Crystal  Space group  measured  Functional  Remark  Result
CoFeGe2O6  C2/c  -  r2SCAN+U  -  energy above the hull (EAH) 14 meV atom⁻¹; crystallographic density Dx 5.26 g/cm³
ordered Cs1.5K0.5AuH3  P-3m1  -  r2SCAN+rVV10  -  energy above the hull (EAH) 51 meV atom⁻¹; energy of cohesion 2.34 eV/atom; crystallographic density Dx 4.92 g/cm³; spin-orbit-corrected formation energy per atom -0.266 eV/atom
Ba2GeBi2  P21/c  -  r2SCAN+rVV10  -  energy above the hull (EAH) 31 meV atom⁻¹; energy of cohesion 3.58 eV/atom; crystallographic density Dx 6.72 g/cm³; spin-orbit-corrected formation energy per atom -0.859 eV/atom
Al2S3 (aluminum sulfide)  Cc  Al2S3 (P61): cohesive energy 4.59 eV per atom (heats of formation); Al2S3 (hexagonal, P63mc): density 2.37 g/cm³  r²SCAN  -  energy above the hull (EAH) 7 meV atom⁻¹; energy of cohesion 4.45 eV/atom; crystallographic density Dx 2.29 g/cm³
PbInCl3  R-3  -  r2SCAN+rVV10  -  energy above the hull (EAH) 62 meV atom⁻¹; energy of cohesion 3.16 eV/atom; crystallographic density Dx 4.74 g/cm³; spin-orbit-corrected formation energy per atom -1.157 eV/atom
TlTmTe2  R-3m  density 7.58 g/cm³ (α-NaFeO2 type, X-ray density)  r2SCAN+rVV10  4f levels left out  energy above the hull (EAH) 0.0 meV atom⁻¹; crystallographic density Dx 7.85 g/cm³; spin-orbit-corrected formation energy per atom -1.171 eV/atom
Ag6Si2O7 (silver pyrosilicate)  C2/m  Ag6Si2O7 (monoclinic, P2/c): density 6.58 g/cm³ (single crystal)  r²SCAN  -  energy above the hull (EAH) 23 meV atom⁻¹; energy of cohesion 4.38 eV/atom; crystallographic density Dx 6.35 g/cm³
KPaWO6  Imma  -  r²SCAN  -  energy above the hull (EAH) 92 meV atom⁻¹; energy of cohesion 6.45 eV/atom; crystallographic density Dx 5.76 g/cm³; spin-orbit-corrected formation energy per atom -2.875 eV/atom
C12H15ClO3S  C2  -  r2SCAN+rVV10  -  energy above the hull (EAH) 225 meV atom⁻¹; energy of cohesion 4.60 eV/atom; crystallographic density Dx 1.49 g/cm³
NaBaAgGeS4  I-4  -  r²SCAN  -  energy above the hull (EAH) 3 meV atom⁻¹; energy of cohesion 3.88 eV/atom; crystallographic density Dx 3.99 g/cm³
ordered Sr2.5Ca2.5Bi3  Amm2  -  r2SCAN+rVV10  -  energy above the hull (EAH) 15 meV atom⁻¹; energy of cohesion 3.31 eV/atom; crystallographic density Dx 5.66 g/cm³; spin-orbit-corrected formation energy per atom -1.034 eV/atom
YAg(IO3)4  Cc  -  r2SCAN+rVV10  -  energy above the hull (EAH) 0.0 meV atom⁻¹; energy of cohesion 3.56 eV/atom; crystallographic density Dx 5.55 g/cm³; spin-orbit-corrected formation energy per atom -0.902 eV/atom
CaY2ZrO6  R3  -  r²SCAN  -  energy above the hull (EAH) 43 meV atom⁻¹; energy of cohesion 7.00 eV/atom; crystallographic density Dx 4.79 g/cm³
Li5Cu(PO4)2  Pm  -  r²SCAN  -  energy above the hull (EAH) 29 meV atom⁻¹; energy of cohesion 4.93 eV/atom; crystallographic density Dx 3.04 g/cm³
Ca2CuO2F2  I4/mmm  -  r²SCAN  -  energy above the hull (EAH) 13 meV atom⁻¹; energy of cohesion 5.17 eV/atom; crystallographic density Dx 4.09 g/cm³
NaAcOBr2  P4/nmm  -  r2SCAN+rVV10  -  energy above the hull (EAH) 26 meV atom⁻¹; energy of cohesion 4.86 eV/atom; crystallographic density Dx 5.68 g/cm³; spin-orbit-corrected formation energy per atom -2.699 eV/atom